Calculated properties

ZrNiPdAl₅ (space group I4mm) was studied in r²SCAN, where its ε′(633 nm) equals 2.6 and its ε_2 at 633 nm equals 24.